Computed values

Task: estimate the DFT-r2SCAN result for Ba3Y2ReO9 (space group P-3m1).
Answer: calculated band gap of the insulating spin channel 2.33 eV